We ran r²SCAN+SOC on a neutral vacant Cu site in Ga2CuInO4 [C2/m] (relative to the pure elements, supercell of 32 atoms) (remark: doubtful: it includes the strain energy of another functional's geometry) and found that its defect formation energy is 0.37 eV. When a neutral vacant Al site in Al3Ga4Sb7 [R3] (relative to the pure elements, supercell of 28 atoms) is calculated with r²SCAN+D4, the defect formation energy is 2.83 eV. We ran r²SCAN on neutral Au on the Ag site (next to 6 Ag and 6 In) in In4Ag5Au3 [P3m1] (relative to the pure elements, supercell of 48 atoms) and found that its defect formation energy is -0.33 eV. When a neutral vacant Se site (site 7 of 9) in ordered PtS0.2Se1.8 [P3m1] (relative to the pure elements, supercell of 45 atoms) is calculated with HSE06+D3(BJ) (remark: doubtful: it includes the strain energy of another functional's geometry), the defect formation energy is 2.53 eV.